Simulation summary

When hexagonal Mg₃Rh₂CuIn₃ in P6̄2m is calculated with r2SCAN meta-GGA, the volume of the conventional unit cell (9 atoms) is 157.0 Å³.
We ran r2SCAN meta-GGA on tetragonal CaNi₃Al₂ in P4/nmm and found that its conventional cell volume is 202.9 Å³ and its number of formula units Z is 2.
When orthorhombic Ba₃PdAs₂ in Pnma is calculated with r2SCAN+rVV10, the unit-cell volume (Z = 4) is 750.5 Å³.
When NaLiNb2O6 in R3 is calculated with DFT (PBEsol), the unit cell volume (hexagonal axes) is 339.5 Å³, the number of atoms in the cell is 30 and the volume per atom is 11.32 Å³.
We ran SevenNet-0 (machine-learned potential) on A15 Cr₃Ir and found that its cell volume is 100.9 Å³ and its number of atoms in the cell is 8.
When hexagonal Mo₂GaC in P6̄m2 is calculated with r2SCAN meta-GGA, the unit cell volume is 52.25 Å³ and the number of formula units Z is 1.
When trigonal Pb(OH)₂ in P31m is calculated with r2SCAN+rVV10, the unit cell volume is 123.7 Å³, the number of formula units Z is 2 and the volume per atom is 12.37 Å³.
We ran r2SCAN meta-GGA on monoclinic PON in Cc and found that its unit-cell volume is 415.8 Å³, its number of formula units Z is 12 and its volume per atom is 11.55 Å³.
We ran PBEsol+D3(BJ) on tetragonal Ga₂SiSe in I4̄2d and found that its unit cell volume is 363.1 Å³ and its number of atoms in the cell is 16.
When tetragonal LaPdSb₂ in P4/nmm is calculated with DFT (PBEsol), the volume of the unit cell (Z = 2) is 198.4 Å³.
We ran r2SCAN meta-GGA on CaNiGe in Pnma and found that its cell volume is 213.7 Å³ and its number of formula units Z is 4.
We ran r2SCAN meta-GGA on orthorhombic SrCaPd in Pnma and found that its cell volume V (12 atoms) is 357.6 Å³.
We ran r2SCAN+rVV10 on chalcopyrite ZnSnP₂ in I4̄2d and found that its cell volume (16 atoms) is 357.8 Å³.
When triclinic CuSeO₄ in P1̄ is calculated with r2SCAN meta-GGA, the volume of the conventional unit cell is 167.3 Å³ and the number of atoms in the cell is 12.
We ran r2SCAN meta-GGA on tetragonal Y₁₀Rh₃Pd₂₇ in I4/m and found that its conventional cell volume (Z = 4) is 2734 Å³ and its volume per atom is 17.09 Å³.
When trigonal Mg₇CdTa₄O₁₈ in P3 is calculated with r2SCAN+rVV10, the unit cell volume is 327.6 Å³ and the number of formula units Z is 1.